Simulation summary

## monoclinic As₄Ni₅ (P2₁/m)
r²SCAN+rVV10 results
V/N: 13.3 Å^3/atom